crystal	space group	case	theory	remark	result
cubic Cs2TeCl6(110)/monoclinic SrBi2O4(100) heterostructure	-	-	r2SCAN+rVV10 with HSE06 band edges	-	valence offset (film less substrate) -1.45 eV; conduction offset (film less substrate) -1.80 eV
Cu4AgAl3	Pmma	-	r2SCAN	metallic, and in good metals electrons carry most of the heat	bulk over shear modulus 2.38; longitudinal sound speed 5.52 km/s; transverse sound speed 2.87 km/s; mean sound speed 3.21 km/s; Debye temperature 403 K; minimum lattice thermal conductivity 1.1 W/(m K)
Tl2CuCdF6	I4/mmm	-	r2SCAN	-	electron density of states mass 29 m_e; effective density of conduction states at 300 K 3.9e+21 per cm³; distance to the next conduction band of its spin 1.85 eV; hole mass 3.4 m_e; hole density of states mass 3.6 m_e; effective density of valence states at 300 K 1.7e+20 per cm³
orthorhombic P10 Zn7	Fdd2	electron carriers	HSE06 with spin–orbit coupling	-	Seebeck coefficient at 900 K (doping 1e+18 per cm³) -657 μV/K; Seebeck coefficient at 900 K (doping 1e+19 per cm³) -459 μV/K; Seebeck coefficient at 900 K (doping 1e+20 per cm³) -265 μV/K; Seebeck coefficient at 900 K (doping 1e+21 per cm³) -101 μV/K
monoclinic Ca5 O6 V1	C2/m	-	r2SCAN+U	-	density 3.68 g/cm³; energy above competing phases 28 meV/atom
chalcopyrite CuBS2 (102)	-	S-terminated, with Cu2B2S2 beneath	r2SCAN	-	surface energy 0.47 J/m2
orthorhombic Cd2 S1 Se1 Te1 Zn1	Imm2	-	HSE06	-	theoretical band gap 1.43 eV
orthorhombic Ag3 Cu1 La2	Pmm2	-	r2SCAN	-	elastic constant (C11) 60.6 GPa; elastic constant (C12) 47.7 GPa; elastic constant (C13) 46.3 GPa; elastic constant (C22) 102 GPa; elastic constant (C23) 79.3 GPa; elastic constant (C33) 103 GPa
tetragonal Cr1 Fe2 Pt1	I4/mmm	-	r2SCAN	-	magnetisation 0.54 T; spin polarisation at Fermi level -42 %
orthorhombic Pd3Te2(010)/cubic CaO(100)	-	-	r2SCAN+rVV10	this method failed a lab check: work of separation	work of separation 1.01 J/m²
orthorhombic Ag2 Ba2 O3 S1	Fmmm	-	r2SCAN	-	theoretical band gap 0.00 eV
β-PbO	Pbcm	Bi on Pb's site, in the growth that favours it most	r2SCAN+rVV10 with HSE06 band edges	further charges may be stable	formation energy with Fermi level at valence band top (charge +1) -1.91 eV; formation energy with Fermi level at valence band top (charge -1) 4.08 eV; formation energy with Fermi level at valence band top (charge -2) 7.13 eV; formation energy with Fermi level at valence band top (charge -3) 9.96 eV